Simulation summary

Q: What does the RPA on a reaction (on r2SCAN's orbitals, with some energies from r2SCAN) give for Zr₂Ir₃Pt₃ in P4mm (remark: from its rivals)?
A: The energy released by reactive uptake of N₂ in the random-phase approximation is 1.05 eV per molecule.